Computed values

SnGeSe<sub>2</sub> (#31) by r2SCAN+rVV10 → shortest Ge–Se distance 2.56 angstrom, shortest Sn–Se distance 2.74 angstrom